Calculated properties

compound	symmetry	theory	result
C₂₀H₁₈N₄O₁₅P₂V₄	P1̄, #2	HSE06	max abs(m) in V atomic spheres 0.69 μB; max abs(m) in O atomic spheres 0.11 μB
CsTiW₂O₈	C2/m, #12	HSE06	max abs(m) in Ti atomic spheres 0.68 μB
RuIrF₆	P312, #149	HSE06	max abs(m) in Ru atomic spheres 0.66 μB
Ni₃VSeS₃	R3m, #160	HSE06	max abs(m) in Ni atomic spheres 0.96 μB; max abs(m) in V atomic spheres 0.26 μB
TlCeSn₂Br₈	P2/m, #10	HSE06	max abs(m) in Ce atomic spheres 0.99 μB
Rb₂KWCl₈	P1̄, #2	HSE06	max abs(m) in W atomic spheres 0.60 μB
RbTiI₃	P1, #1	HSE06	max abs(m) in Ti atomic spheres 1.65 μB
Cu3(TeO3)2Br2	C2/m	HSE06	max abs(m) in Cu atomic spheres 0.73 μB